Calculated properties

compound  symmetry  method  principal EFG component V_zz at the Sc site [×10²¹ V/m²]  Sc quadrupolar asymmetry parameter η_Q  modulus of the scandium nuclear quadrupole coupling e²Qq/h [MHz]  position of the highest-frequency peak in the scandium NQR spectrum [MHz]
orthorhombic ScNi6Zn6  Immm  r2SCAN meta-GGA  0.19  0.93  1.00  0.195